DFT results

| Formula | Symmetry | Functional | DMFT gap in the paramagnetic phase [eV] | DMFT mass enhancement 1/Z | DMFT Sommerfeld coefficient C<sub>el</sub>/T per formula unit [mJ/(mol K²)] | Maximum instantaneous local moment along a single axis (DMFT) [μ_B] | Largest dynamically screened local magnetic moment along a single axis in the paramagnetic phase (DMFT) [μ_B] |
|---|---|---|---|---|---|---|---|
| TiVGaC | P-3m1, No. 164 | PBEsol+DMFT at 600 K with a fixed double counting, paramagnetic | 0.0 | 1.19 | 4.2 | 1.81 | 0.12 |